Calculated properties

crystal	symmetry	method	valence spin splitting [meV]	valence spin splitting coefficient α [eV Å]	conduction spin splitting [meV]	conduction spin splitting coefficient α [eV Å]
Pd2SeBr2	I41/amd	r2SCAN + spin-orbit coupling	0.00	0.00	0.00	0.00